DFT results

Within r²SCAN, Mn2FeGaN (P4/mmm) is found to have a conventional cell volume (5 atoms) of 60.64 Å³.